DFT results

Ag$_{3}$PSe$_{4}$ (space group Pmn2$_{1}$, #31) / r2SCAN with spin–orbit coupling (remark: The undoped crystal's own electrons and holes change the coefficient by 10 μV/K or more up to 10¹⁹ per cm³ at 900 K, and the second set's often at heavier doping and lower temperature too. Those values hang on the gap, and on giving electrons and holes the same relaxation time. r2SCAN usually makes a gap too narrow. HSE06 gives these bands a gap of 1.40 eV) / Seebeck coefficient along a at zero doping and T = 600 K -367 μV/K / Seebeck coefficient along a at zero doping and T = 900 K -265 μV/K / undoped b-axis Seebeck coefficient at 600 K -673 μV/K / undoped b-axis Seebeck coefficient at 900 K -462 μV/K / thermoelectric power of the undoped crystal parallel to the c axis at 600 K -495 μV/K / thermoelectric power of the undoped crystal parallel to the c axis at 900 K -328 μV/K
cubic RbNiF$_{3}$ (space group Pm$\bar{3}$m, #221) / r2SCAN+U / incompressibility 85 GPa